According to r²SCAN, GaCuV₂ (Pmmm, no. 47) has a principal component of the electric field gradient at the vanadium site of -0.50 ×10²¹ V/m², a V-site field-gradient asymmetry parameter of 0.24, a modulus of the vanadium nuclear quadrupole coupling e²Qq/h of 0.633 MHz, a position of the highest-frequency peak in the vanadium NQR spectrum of 0.135 MHz, a principal component of the electric field gradient at the copper site of -4.73 ×10²¹ V/m² and a Cu-site field-gradient asymmetry parameter of 0.50. At the r²SCAN level, Zn₂SrNa₂S₄ (C2/m, no. 12) shows a principal component of the electric field gradient at the sodium site of 1.09 ×10²¹ V/m², a Na-site field-gradient asymmetry parameter of 0.11, a modulus of the sodium nuclear quadrupole coupling e²Qq/h of 2.74 MHz, a position of the highest-frequency peak in the sodium NQR spectrum of 1.37 MHz, a principal component of the electric field gradient at the strontium site of 5.79 ×10²¹ V/m² and a Sr-site field-gradient asymmetry parameter of 0.53. At the r²SCAN level, Al₂AgMg₂ (C2/m, no. 12) shows a principal component of the electric field gradient at the magnesium site of 0.94 ×10²¹ V/m², a Mg-site field-gradient asymmetry parameter of 0.61, a modulus of the magnesium nuclear quadrupole coupling e²Qq/h of 4.51 MHz, a position of the highest-frequency peak in the magnesium NQR spectrum of 1.27 MHz, a principal component of the electric field gradient at the silver site of -5.38 ×10²¹ V/m² and an Ag-site field-gradient asymmetry parameter of 0.27. At the r²SCAN level, CuEuTeF (P4/nmm, no. 129) shows a principal component of the electric field gradient at the europium site of 5.44 ×10²¹ V/m², a Eu-site field-gradient asymmetry parameter of 0.00, a modulus of the europium nuclear quadrupole coupling e²Qq/h of 119 MHz, a position of the highest-frequency peak in the europium NQR spectrum of 35.6 MHz, a principal component of the electric field gradient at the copper site of -0.49 ×10²¹ V/m² and a Cu-site field-gradient asymmetry parameter of 0.00. According to r²SCAN, InRhYb (Pnma, no. 62) has a principal component of the electric field gradient at the rhodium site of 4.75 ×10²¹ V/m², a Rh-site field-gradient asymmetry parameter of 0.93, a principal component of the electric field gradient at the indium site of -8.35 ×10²¹ V/m², an In-site field-gradient asymmetry parameter of 0.30, a modulus of the indium nuclear quadrupole coupling e²Qq/h of 156 MHz and a position of the highest-frequency peak in the indium NQR spectrum of 25.8 MHz. According to r²SCAN, La2CoCuAu (Cmcm) has a principal component of the electric field gradient at the lanthanum site of 7.73 ×10²¹ V/m², a modulus of the lanthanum nuclear quadrupole coupling e²Qq/h of 38.5 MHz, a position of the highest-frequency peak in the lanthanum NQR spectrum of 8.16 MHz and a principal component of the electric field gradient at the cobalt site of 1.06 ×10²¹ V/m². At the r2SCAN+rVV10 level, CdPb₂Br₆ (P3̄, no. 147) shows a principal component of the electric field gradient at the lead site of 0.82 ×10²¹ V/m², a Pb-site field-gradient asymmetry parameter of 0.00, a principal component of the electric field gradient at the cadmium site of 2.56 ×10²¹ V/m², a Cd-site field-gradient asymmetry parameter of 0.00, a principal component of the electric field gradient at the bromine site of 7.54 ×10²¹ V/m² and a Br-site field-gradient asymmetry parameter of 0.62. According to r²SCAN, PdCu3Au4 (P4/mmm) has a principal component of the electric field gradient at the palladium site of 0.68 ×10²¹ V/m², a Pd-site field-gradient asymmetry parameter of 0.00, a modulus of the palladium nuclear quadrupole coupling e²Qq/h of 10.8 MHz and a position of the highest-frequency peak in the palladium NQR spectrum of 3.25 MHz. According to r2SCAN+rVV10, Bi₂TeSI₂ (Pm, no. 6) has a principal component of the electric field gradient at the tellurium site of -8.90 ×10²¹ V/m², a Te-site field-gradient asymmetry parameter of 0.87, a principal component of the electric field gradient at the sulfur site of -4.05 ×10²¹ V/m², a S-site field-gradient asymmetry parameter of 0.57, a modulus of the sulfur nuclear quadrupole coupling e²Qq/h of 6.79 MHz and a position of the highest-frequency peak in the sulfur NQR spectrum of 3.58 MHz. At the r²SCAN level, Ni₂Mg₃La₄ (P2/m, no. 10) shows a principal component of the electric field gradient at the nickel site of 5.63 ×10²¹ V/m², a Ni-site field-gradient asymmetry parameter of 0.81, a modulus of the nickel nuclear quadrupole coupling e²Qq/h of 22.1 MHz and a position of the highest-frequency peak in the nickel NQR spectrum of 12.2 MHz. According to r2SCAN+rVV10, Pb₂Cs₃I₅Cl₂ (I4/mmm, no. 139) has a principal component of the electric field gradient at the lead site of -3.63 ×10²¹ V/m², a Pb-site field-gradient asymmetry parameter of 0.00, a principal component of the electric field gradient at the chlorine site of 6.32 ×10²¹ V/m², a Cl-site field-gradient asymmetry parameter of 0.00, a modulus of the chlorine nuclear quadrupole coupling e²Qq/h of 12.5 MHz and a position of the highest-frequency peak in the chlorine NQR spectrum of 6.25 MHz. According to r²SCAN, AlGa₂Zn (P4/mmm, no. 123) has a principal component of the electric field gradient at the zinc site of -0.27 ×10²¹ V/m², a Zn-site field-gradient asymmetry parameter of 0.00, a modulus of the zinc nuclear quadrupole coupling e²Qq/h of 0.809 MHz, a position of the highest-frequency peak in the zinc NQR spectrum of 0.243 MHz, a principal component of the electric field gradient at the gallium site of -1.53 ×10²¹ V/m² and a Ga-site field-gradient asymmetry parameter of 0.00. At the r2SCAN+U level, NpNaKBr₆ (P3̄1c, no. 163) shows a principal component of the electric field gradient at the potassium site of -0.115 ×10²¹ V/m², a K-site field-gradient asymmetry parameter of 0.00, a modulus of the potassium nuclear quadrupole coupling e²Qq/h of 0.167 MHz, a position of the highest-frequency peak in the potassium NQR spectrum of 0.084 MHz, a principal component of the electric field gradient at the sodium site of 0.104 ×10²¹ V/m² and a Na-site field-gradient asymmetry parameter of 0.00. At the r2SCAN+U level, WVF₆ (R3̄, no. 148) shows a principal component of the electric field gradient at the vanadium site of 0.148 ×10²¹ V/m², a V-site field-gradient asymmetry parameter of 0.00, a modulus of the vanadium nuclear quadrupole coupling e²Qq/h of 0.186 MHz, a position of the highest-frequency peak in the vanadium NQR spectrum of 0.040 MHz, a principal component of the electric field gradient at the tungsten site of 25.0 ×10²¹ V/m² and a W-site field-gradient asymmetry parameter of 0.00. According to r²SCAN, ZnRhNiGe (I4̄m2, no. 119) has a principal component of the electric field gradient at the zinc site of -3.18 ×10²¹ V/m², a Zn-site field-gradient asymmetry parameter of 0.00, a modulus of the zinc nuclear quadrupole coupling e²Qq/h of 9.38 MHz, a position of the highest-frequency peak in the zinc NQR spectrum of 2.81 MHz, a principal component of the electric field gradient at the germanium site of -4.02 ×10²¹ V/m² and a Ge-site field-gradient asymmetry parameter of 0.00. According to r2SCAN+rVV10, RuAgK₂Br₆ (R3̄m, no. 166) has a principal component of the electric field gradient at the silver site of -0.61 ×10²¹ V/m² and an Ag-site field-gradient asymmetry parameter of 0.26.